{"formula": "ordered Tl2Cd0.5Hg0.5SiTe4", "sg": "P-42m, no. 111", "xc": "PET-OMat-S (machine-learned potential)", "volume of the conventional unit cell [Å³]": 534.9, "number of atoms in the cell": 16}
{"formula": "CSiSnZr", "sg": "P3m1, no. 156", "xc": "PET-MAD-S 1.6 (machine-learned potential)", "volume of the conventional unit cell (Z = 3) [Å³]": 221.7, "volume per atom [Å³]": 18.47}
{"formula": "AgAuNb2S4", "sg": "P-3m1, no. 164", "xc": "r²SCAN", "unit-cell volume [Å³]": 151.6, "number of formula units Z": 1}
{"formula": "La2PSb", "sg": "P4/mmm, no. 123", "xc": "DFT-LDA", "cell volume [Å³]": 119.1, "number of formula units Z": 1}
{"formula": "AlAuF4", "sg": "Cmmm, no. 65", "xc": "PBE+D3(BJ)", "unit-cell volume [Å³]": 172.9, "number of formula units Z": 2}
{"formula": "B6O12Te", "sg": "Pnnm, no. 58", "xc": "HSE", "volume of the unit cell (38 atoms) [Å³]": 384.2}
{"formula": "Sc4Ru3Pd", "sg": "P4/mmm", "xc": "r²SCAN", "unit cell volume [Å³]": 132.6, "number of formula units Z": 1}
{"formula": "C5Hf2Si3", "sg": "R3m, no. 160", "xc": "GGA-PBEsol", "unit cell volume (hexagonal axes, Z = 3) [Å³]": 372.0}
{"formula": "NbPt3", "sg": "P4/mmm, no. 123", "xc": "GGA-PBEsol", "unit-cell volume [Å³]": 61.72, "number of atoms in the cell": 4}
{"formula": "CdO2Sn", "sg": "P4mm, no. 99", "xc": "vdW-DF", "cell volume (4 atoms) [Å³]": 78.47, "volume per atom [Å³]": 19.62}
{"formula": "Al2Ga4S3Se3", "sg": "Cm, no. 8", "xc": "PET-OMat-S+D3(BJ) (machine-learned potential)", "volume of the conventional unit cell (Z = 2) [Å³]": 551.6}
{"formula": "zirconium(IV) sulfide", "sg": "Fd-3m, no. 227", "xc": "PET-OMAD-S (machine-learned potential)", "unit cell volume [Å³]": 1083, "number of atoms in the cell": 48, "volume per atom [Å³]": 22.57}
{"formula": "BrHORb2", "sg": "P21/m, no. 11", "xc": "HSEsol", "cell volume V [Å³]": 255.1, "number of atoms in the cell": 10}
{"formula": "Cs3Fe2O6Tm", "sg": "Pnnm, no. 58", "xc": "PBE+U", "conventional cell volume (Z = 2) [Å³]": 510.5}
{"formula": "Ba5OSe4", "sg": "Immm, no. 71", "xc": "MACE-MPA-0 (machine-learned potential)", "volume of the conventional unit cell (Z = 2) [Å³]": 683.4}
{"formula": "diboron trisulfide", "sg": "C2/m, no. 12", "xc": "optB86b-vdW", "unit-cell volume [Å³]": 360.6, "number of formula units Z": 4}